Simulation summary

According to r²SCAN+rVV10, amorphous 63.7HfO2-26.4SiO2-9.9La2O3 (mol%) (remark: a learned potential made the glass) has a mass density of 7.17 g/cm³.

At the r2SCAN level, amorphous Fe71B18Mo11 (remark: a learned potential made the glass) shows a mass density of 7.751 g/cm³, a mean coordination of 12.21, a bond length averaged over all bonds of 2.515 Å and a formation energy of 0.088 eV/atom.

At the r²SCAN+U level, Ti24Ta2O53 (C2) shows a ρ of 4.35 g/cm³ and an energy relative to the most stable decomposition products of 25 meV atom⁻¹.

At the r2SCAN level, Cu4GdMn (Cmmm) shows a ρ of 8.39 g/cm³, an energy relative to the most stable decomposition products of 9 meV atom⁻¹, a cohesion energy of 3.96 eV/atom and an electronic DOS g(E_F) of 0.49 per eV per atom.

At the r2SCAN level, Co65B22Zr13 metallic glass (remark: a learned potential made the glass) shows a mass density of 7.90 g/cm³.

At the r2SCAN level, LaZr2Si (Cmcm) shows a ρ of 5.837 g/cm³, a mean nearest-neighbor separation of 3.003 Å, an a-axis lattice constant of 4.306 Å, a b of 21.43 Å, a length of lattice vector c of 4.309 Å and an average nearest-neighbor distance at the 9-coordinate Si site of 3.101 Å.

According to HSE06, AgGaSe2 (P42/m) has a ρ of 4.037 g/cm³, a mean nearest-neighbor separation of 2.450 Å, an a-axis lattice constant of 6.615 Å, a length of lattice vector c of 6.308 Å and an average nearest-neighbor distance at the 4-coordinate Ga site of 2.434 Å. In experiments on AgGaSe2 (chalcopyrite, I-42d), the density is 5.84 g/cm³ (X-ray).

According to r2SCAN, MnRuTi2 (P4/mmm) has a ρ of 7.47 g/cm³.

At the r²SCAN+rVV10 level, Ge3F8 (P21/c) shows a ρ of 4.29 g/cm³, an energy relative to the most stable decomposition products of -25 meV atom⁻¹ and a cohesion energy of 4.18 eV/atom.

At the r2SCAN level, Fe59Cr25B11Si5 metallic glass (remark: a learned potential made the glass) shows a mass density of 6.97 g/cm³.

At the r2SCAN level, BaCu2S4Sn (P3121) shows a ρ of 4.58 g/cm³, an energy relative to the most stable decomposition products of -14 meV atom⁻¹ and a cohesion energy of 4.07 eV/atom. Measurements on BaCu2S4Sn (trigonal, P31) find a density of 4.582 g/cm³ (calculated from X-ray cell).

At the r²SCAN+rVV10 level, GaP4Si2Zn (P1) shows a ρ of 3.39 g/cm³, an energy relative to the most stable decomposition products of 22 meV atom⁻¹ and a cohesion energy of 3.91 eV/atom.

At the r2SCAN level, GdMg11O36Si12 (Pmm2) shows a ρ of 4.42 g/cm³, an energy relative to the most stable decomposition products of 310 meV atom⁻¹ and a cohesion energy of 5.80 eV/atom.

At the r2SCAN level, MgZnAl2Sb2Te2 (P21) shows a ρ of 4.40 g/cm³, an energy relative to the most stable decomposition products of 35 meV atom⁻¹ and a cohesion energy of 3.01 eV/atom.

According to r²SCAN+rVV10, Al2BiSe5 (P1) has a ρ of 4.97 g/cm³, an energy relative to the most stable decomposition products of 47 meV atom⁻¹ and a cohesion energy of 3.66 eV/atom.

According to PBEsol, B5Mn2 (P63/mmc) has a ρ of 5.29 g/cm³, an energy relative to the most stable decomposition products of 24 meV atom⁻¹ and an electronic DOS g(E_F) of 0.21 per eV per atom.

At the r²SCAN+rVV10 level, Ag2CdSiS4 (Pc) shows a ρ of 4.58 g/cm³, an energy relative to the most stable decomposition products of -10 meV atom⁻¹ and a cohesion energy of 3.65 eV/atom.

At the r²SCAN+rVV10 level, KCuO2 (Cmcm) shows a ρ of 3.33 g/cm³, an energy relative to the most stable decomposition products of -66 meV atom⁻¹ and a cohesion energy of 3.87 eV/atom.

According to r²SCAN+rVV10, GeSc2Se5 (C2/c) has a ρ of 4.81 g/cm³, an energy relative to the most stable decomposition products of 138 meV atom⁻¹ and a cohesion energy of 4.46 eV/atom.

At the PBEsol level, N3Y2Zr2 (R-3m) shows a ρ of 6.39 g/cm³, an energy relative to the most stable decomposition products of 59 meV atom⁻¹ and an electronic DOS g(E_F) of 0.53 per eV per atom.

According to r2SCAN, Br6CoRh (R-3) has a ρ of 5.444 g/cm³, a mean nearest-neighbor separation of 2.504 Å, an a-axis lattice constant of 6.338 Å, a length of lattice vector c of 16.87 Å and an average nearest-neighbor distance at the 2-coordinate Br site of 2.526 Å.

At the r2SCAN level, MgPtSn2 (Cmcm) shows a ρ of 8.85 g/cm³, an energy relative to the most stable decomposition products of 141 meV atom⁻¹, a cohesion energy of 3.86 eV/atom and an electronic DOS g(E_F) of 0.30 per eV per atom.

According to r2SCAN, Li6N4W (P42/nmc) has a ρ of 4.31 g/cm³, an energy relative to the most stable decomposition products of -233 meV atom⁻¹ and a cohesion energy of 4.23 eV/atom.

At the r2SCAN level, AgCl6LaRb2 (Fm-3m) (+1.5% isotropic strain within the (110) plane) shows a ρ of 3.199 g/cm³, a mean nearest-neighbor separation of 2.906 Å, a minimum distance from Ag to its nearest neighbors of 2.684 Å, a longest Ag–neighbour distance in the first coordination sphere of 2.763 Å and an ε_zz (z normal to the (110) plane) of -1.821 %.

According to r2SCAN, MgSnY (P-62m) has a ρ of 5.05 g/cm³, an energy relative to the most stable decomposition products of 70 meV atom⁻¹, a cohesion energy of 3.63 eV/atom and an electronic DOS g(E_F) of 0.48 per eV per atom.

At the r²SCAN+rVV10 level, BaInRhSr (R3m) (remark: elastically unstable) shows a ρ of 4.82 g/cm³.

At the r²SCAN+U level, NiIr2O5 (Cc) shows a ρ of 10.13 g/cm³ and an energy relative to the most stable decomposition products of 143 meV atom⁻¹.

According to r²SCAN+rVV10, Ba2MnSbSe5 (Cmc21) has a ρ of 5.38 g/cm³.

At the r²SCAN+rVV10 level, Ba2HfO4 (I4/mmm) shows a ρ of 7.42 g/cm³, an energy relative to the most stable decomposition products of -9 meV atom⁻¹ and a cohesion energy of 6.71 eV/atom.

According to r²SCAN+rVV10, amorphous Si63La37 oxynitride with 22% N (remark: a learned potential made the glass) has a mass density of 4.341 g/cm³, an elastic modulus of 98.750 GPa, an average number of nearest neighbors per cation of 5.248, a bond length averaged over all bonds of 2.128 Å and a formation energy of -2.867 eV/atom.

At the r²SCAN+rVV10 level, N2S2Y2Zr (Cmce) shows a ρ of 4.88 g/cm³, an energy relative to the most stable decomposition products of 74 meV atom⁻¹ and a cohesion energy of 6.46 eV/atom.

At the PBEsol level, AcPt2In4 (Pnma) shows a ρ of 11.45 g/cm³, an energy relative to the most stable decomposition products of -11 meV atom⁻¹ and an electronic DOS g(E_F) of 0.37 per eV per atom.